First-principles data

Zr4RhGe (I422) / LDA / cell volume: 224.7 Å³ / number of formula units Z: 2 / volume per atom: 18.72 Å³
CsLa2CuSe3S (Cmcm) / r2SCAN+rVV10 / volume of the conventional unit cell (Z = 4): 931.8 Å³